HSE run on hexagonal CsAgTe (space group #187) finished: calculated bandgap energy = 1.38 eV
HSE run on rhombohedral Cd5ZnSSe5 (space group #146), -0.5% (0001) biaxial strain finished: a = 7.349 Å, unit cell dimension c = 20.93 Å, ρ_calc = 5.365 g/cm3, average nearest-neighbor distance ⟨dNN⟩ = 2.531 Å, smallest first-neighbour distance of cadmium = 2.533 Å, longest Cd bond length in the first coordination shell = 2.663 Å
r²SCAN run on monoclinic Ca3Zn2P4 (space group #12), at T = 300 K finished: third-order anharmonic force in classically sampled thermal configurations as a percent of the harmonic force = 21, percent of heat-carrying phonon scattering due to four-phonon processes = 6, tunnelling contribution as a percentage of thermal conductivity = 5
r²SCAN run on rhombohedral BaMg2Zn2Sn2 (space group #166) finished: (ρλ)_max (worst transport axis) = 47.3 ×10⁻¹⁶ Ω m²